La4CoCd (F-43m)
functional: r2SCAN meta-GGA
ω_p: 1.37 eV
RMS Fermi velocity: 1.64 ×10⁵ m/s
ρ_0λ product: 45.6 ×10⁻¹⁶ Ω m²

Pr3Sn5 (Cmcm)
functional: r2SCAN meta-GGA
ω_p: 2.47 eV
RMS Fermi velocity: 3.20 ×10⁵ m/s
ρ_0λ product: 28.3 ×10⁻¹⁶ Ω m²
plasma frequency along the direction where it is lowest: 2.32 eV
maximum plasma frequency: 2.64 eV
ρ × λ (best axis): 24.6 ×10⁻¹⁶ Ω m²

VCr2Ge (P42/mmc)
functional: r2SCAN meta-GGA
ω_p: 3.25 eV
RMS Fermi velocity: 3.27 ×10⁵ m/s
ρ_0λ product: 15.8 ×10⁻¹⁶ Ω m²
plasma frequency along the direction where it is lowest: 2.85 eV
maximum plasma frequency: 3.93 eV
ρ × λ (best axis): 11.9 ×10⁻¹⁶ Ω m²

Sr2CoScPO3 (P4/nmm)
functional: r2SCAN meta-GGA
ω_p: 2.48 eV
RMS Fermi velocity: 5.79 ×10⁵ m/s
ρ_0λ product: 46.5 ×10⁻¹⁶ Ω m²
plasma frequency along the direction where it is lowest: 0.05 eV
maximum plasma frequency: 3.04 eV
ρ × λ (best axis): 31.0 ×10⁻¹⁶ Ω m²

Zr4ZnSi (P4/mcc)
functional: r2SCAN meta-GGA
ω_p: 3.25 eV
RMS Fermi velocity: 2.80 ×10⁵ m/s
ρ_0λ product: 14.4 ×10⁻¹⁶ Ω m²
plasma frequency along the direction where it is lowest: 2.88 eV
maximum plasma frequency: 3.89 eV
ρ × λ (best axis): 10.9 ×10⁻¹⁶ Ω m²

La2TiPt4Ga3 (P-4m2)
functional: r2SCAN meta-GGA
ω_p: 3.06 eV
RMS Fermi velocity: 3.33 ×10⁵ m/s
ρ_0λ product: 18.7 ×10⁻¹⁶ Ω m²
plasma frequency along the direction where it is lowest: 1.26 eV
maximum plasma frequency: 3.64 eV
ρ × λ (best axis): 13.2 ×10⁻¹⁶ Ω m²

TiV3Ru4 (Pmmm)
functional: r2SCAN meta-GGA
ω_p: 4.95 eV
RMS Fermi velocity: 3.66 ×10⁵ m/s
ρ_0λ product: 8.32 ×10⁻¹⁶ Ω m²
plasma frequency along the direction where it is lowest: 4.08 eV
maximum plasma frequency: 5.33 eV
ρ × λ (best axis): 7.04 ×10⁻¹⁶ Ω m²

YNi2RhGa4 (R-3m)
functional: r2SCAN meta-GGA
ω_p: 4.21 eV
RMS Fermi velocity: 5.10 ×10⁵ m/s
ρ_0λ product: 15.1 ×10⁻¹⁶ Ω m²
plasma frequency along the direction where it is lowest: 2.73 eV
maximum plasma frequency: 4.78 eV
ρ × λ (best axis): 12.2 ×10⁻¹⁶ Ω m²

Mn3B2 (P4/mbm)
functional: r2SCAN meta-GGA
ω_p: 3.49 eV
RMS Fermi velocity: 2.65 ×10⁵ m/s
ρ_0λ product: 12.1 ×10⁻¹⁶ Ω m²
plasma frequency along the direction where it is lowest: 3.28 eV
maximum plasma frequency: 3.87 eV
ρ × λ (best axis): 10.3 ×10⁻¹⁶ Ω m²

Zr2NbRu (P4/mmm)
functional: r2SCAN meta-GGA
ω_p: 5.45 eV
RMS Fermi velocity: 4.88 ×10⁵ m/s
ρ_0λ product: 8.52 ×10⁻¹⁶ Ω m²
plasma frequency along the direction where it is lowest: 4.02 eV
maximum plasma frequency: 6.04 eV
ρ × λ (best axis): 6.93 ×10⁻¹⁶ Ω m²

Hf6MoAl (I4/mmm)
functional: r2SCAN meta-GGA
ω_p: 2.89 eV
RMS Fermi velocity: 2.95 ×10⁵ m/s
ρ_0λ product: 19.1 ×10⁻¹⁶ Ω m²
plasma frequency along the direction where it is lowest: 2.49 eV
maximum plasma frequency: 3.08 eV
ρ × λ (best axis): 16.9 ×10⁻¹⁶ Ω m²

Ti2AlSn3 (Amm2)
functional: r2SCAN meta-GGA
ω_p: 2.84 eV
RMS Fermi velocity: 3.95 ×10⁵ m/s
ρ_0λ product: 26.5 ×10⁻¹⁶ Ω m²
plasma frequency along the direction where it is lowest: 2.21 eV
maximum plasma frequency: 3.70 eV
ρ × λ (best axis): 17.0 ×10⁻¹⁶ Ω m²